| crystal | space group | system | theory | remark | Seebeck coefficient at 300 K (doping 1e+18 per cm³) [μV/K] | Seebeck coefficient at 300 K (doping 1e+19 per cm³) [μV/K] | Seebeck coefficient at 300 K (doping 1e+20 per cm³) [μV/K] | Seebeck coefficient at 300 K (doping 1e+21 per cm³) [μV/K] |
|---|---|---|---|---|---|---|---|---|
| CGaSc3 | Pm-3m | free holes | r²SCAN with spin–orbit coupling | The undoped crystal's own electrons and holes change the coefficient by 10 μV/K or more up to 10²⁰ per cm³ at 300 K, up to 10²⁰ at 600 K and up to 10²¹ at 900 K, and the second set's often at heavier doping and lower temperature too. Those values, of which some even have their sign reversed, hang on the overlap, and on giving electrons and holes the same relaxation time. r2SCAN can close a real gap. HSE06 gives these bands no gap | -34 | -31 | -1 | 55 |
| VSbO5 | C2/c | holes | HSE06 with spin–orbit coupling | - | 734 | 535 | 339 | 152 |